DFT results

crystal & symmetry & system & theory & remark & result & measured \\
\hline
Ti2In & Cmcm & - & HSE06 & - & lowest optical phonon at the zone centre (negative if imaginary) 28.31 cm⁻¹ & - \\
epsilon-TaN & P-62m & T = 600 K & r²SCAN & metallic, and in good metals electrons carry most of the heat; by r2SCAN, their part is 64 W/(m K) at 300 K; the lattice part leaves out scattering by electrons, so may be too high & lattice thermal conductivity (a) 55 W/(m K); lattice thermal conductivity (b) 55 W/(m K); lattice thermal conductivity (c) 110 W/(m K) & - \\
Au3CoNi2O6 & C2/m & - & PBEsol & not the ground state & energy of formation -0.7 eV/atom & - \\
BaAu2Sn & R-3m & - & r²SCAN & - & absorption of a small sphere in water (400 to 700 nm) 26 μm²/μm³; absorption of a small sphere in water (700 to 1350 nm) 3.5 μm²/μm³ & - \\
Cs6Cu3FeTa2Se4S8 & Fddd & neutral Cu vacancy & r²SCAN & - & change of the net moment by a vacancy -0.95 μB & - \\
ScTi2Pd3 & Cmmm & - & r²SCAN & - & electrons per atom (filled shells, Sc 3d) 1.7; band centre from the Fermi level (filled shells, Sc 3d) -2.25 eV; electrons per atom (filled shells, Ti 3d) 2.8; band centre from the Fermi level (filled shells, Ti 3d) -1.96 eV; electrons per atom (filled shells, Pd 4d) 9.2; band centre from the Fermi level (filled shells, Pd 4d) -3.83 eV & - \\
Im-3m Na(110) on P21 HfZrO4(001) [ferroelectric hafnia (100)] & - & - & r2SCAN+rVV10 & - & shortest distance across 2.32 Å; interface dipole -0.98 eV & - \\
scheelite LuNbO4 & - & - & r²SCAN & - & mean electronic relative permittivity 4.590; long-wavelength refractive index (mean over directions) 2.142; birefringence (extraordinary less ordinary index) -0.078 & - \\
Sc2InN & R-3m & - & r²SCAN & - & bulk modulus 108 GPa & - \\
Ba3AlO & Pm-3m & (110) surface, ending in half a plane of Ba over BaAlO & r2SCAN+rVV10 & - & work function 2.2 eV & - \\
Bi2Sn3Se6 & R-3m & - & r2SCAN + spin-orbit coupling & The undoped crystal's own electrons and holes change the coefficient by 10 μV/K or more up to 10¹⁹ per cm³ at 300 K, up to 10²⁰ at 600 K and up to 10²⁰ at 900 K, and the second set's often at heavier doping and lower temperature too. Those values hang on the overlap, and on giving electrons and holes the same relaxation time. r2SCAN can close a real gap. HSE06 gives these bands a gap of 0.06 eV & undoped Seebeck coefficient with scattering by density of states (300 K) 24 μV/K; undoped Seebeck coefficient with scattering by density of states (600 K) -31 μV/K; undoped Seebeck coefficient with scattering by density of states (900 K) -51 μV/K & - \\
(H3O)Al(H5O2)F5·2H2O & Pc & - & r2SCAN+rVV10 & - & mean Bader basin volume (Al) 3.0 Å³; mean Bader basin volume (O) 17.8 Å³; mean Bader basin volume (H) 1.4 Å³; mean Bader basin volume (F) 14.4 Å³ & - \\
C6H4O4N2·H2O & P-1 & - & r2SCAN+rVV10 & - & net moment 0.0 μB/atom & - \\
FeIr3 & Pm-3m & uniaxially strained by +0.8% along [001] & PBEsol & - & density 19.56 g/cm³; mean distance to the nearest neighbour 2.658 Å; shortest distance from Fe to its first shell of neighbours 2.658 Å; longest distance from Fe to its first shell of neighbours 2.672 Å; mean transverse strain -0.248 % & unstrained FeIr3 (chengdeite, Pm-3m): density 19.3 g/cm³ (X-ray density) \\
interface between Nb3Rh and InAlP2(110) & - & - & r²SCAN & - & interface energy 0.36 J/m² & - \\
Sr2PdAg & R3m & - & HSE06 & - & energy of formation -0.4 eV/atom & - \\
PtTeSe/MoSeS van der Waals heterostructure & - & - & HSE06 with r2SCAN's spin-orbit shift & - & theoretical lower sheet's gap 1.938 eV; theoretical upper sheet's gap 1.131 eV & - \\
BiCu3Se3 & R-3 & - & r²SCAN & - & energy above hull 67 meV/atom; cohesive energy 3.27 eV/atom; density 7.18 g/cm³; formation energy with spin-orbit coupling -0.160 eV/atom & BiCu3Se3 (phase not stated): formation enthalpy -155.9 kJ/mol (298 K, EMF) \\
SrCuNb2O6F & I-4m2 & - & r2SCAN + spin-orbit coupling & The undoped crystal's own electrons and holes change the coefficient by 10 μV/K or more up to 10²⁰ per cm³ at 300 K, up to 10²¹ at 600 K and up to 10²¹ at 900 K, and the second set's often at heavier doping and lower temperature too. Those values, of which some even have their sign reversed, hang on the gap, and on giving electrons and holes the same relaxation time. r2SCAN usually makes a gap too narrow. HSE06 gives these bands a gap of 1.28 eV; The holes are so heavy that they may hop rather than move in bands, which the calculation assumes & undoped Seebeck coefficient with scattering by density of states (300 K) -330 μV/K; undoped Seebeck coefficient with scattering by density of states (600 K) -216 μV/K; undoped Seebeck coefficient with scattering by density of states (900 K) -174 μV/K & - \\
Pt2MoS4Se2 & P-6m2 & - & GFN1-xTB (tight binding) & doubtful: this method may have relaxed the cell to another structure than the given one; without LO-TO splitting & top optical phonon 570 cm-1 & - \\
MgCd3S4 & P-43m & Li-on-Cd substitution (LiCd) & r2SCAN+rVV10 with HSE06 band edges & - & transition level above valence band (0/-1) 0.52 eV; transition level below conduction band (0/-1) 2.17 eV & - \\
Cs2ReI5Br & I4mm & - & r2SCAN+rVV10 & - & nearest neighbours (Re–Br) 2.54 Å; nearest neighbours (Re–I) 2.72 Å; nearest neighbours (Cs–I) 3.99 Å & - \\
Sb3TeSe & P2/m & - & PET-MAD-S 1.6 (machine-learned potential) & doubtful: it relaxed to a cell whose proportions differ from the given one's by over 8% & volume 30 Å³/atom & - \\
Sc2Mo3Si4 & Pnma & - & r2SCAN + spin-orbit coupling & The undoped crystal's own electrons and holes change the coefficient by 10 μV/K or more up to 10²¹ per cm³ at 300 K, up to 10²¹ at 600 K and up to 10²¹ at 900 K, and the second set's often at heavier doping and lower temperature too. Those values, of which some even have their sign reversed, hang on the overlap, and on giving electrons and holes the same relaxation time. HSE06 gives these bands no gap & undoped Seebeck coefficient (a, 300 K) -41 μV/K; undoped Seebeck coefficient (a, 600 K) -74 μV/K; undoped Seebeck coefficient (a, 900 K) -81 μV/K; undoped Seebeck coefficient (b, 300 K) 34 μV/K; undoped Seebeck coefficient (b, 600 K) 44 μV/K; undoped Seebeck coefficient (b, 900 K) 45 μV/K & - \\